{"compound": "CsBF4", "space_group": "I4/mcm", "method": "DFT (r2SCAN)", "magnetic moment per formula unit [μB]": 0.00}